## FeGaAl (Pmmm), (011) surface, ending in half a plane of Fe over GaAl
r²SCAN results
sphere-integrated magnetic moment of the topmost iron atoms: 2.72 μ_B

## chi-Co₃W, (10-10) slab, terminated by 2 Co over WCo
r²SCAN results
sphere-integrated magnetic moment of the topmost cobalt atoms: 1.64 μ_B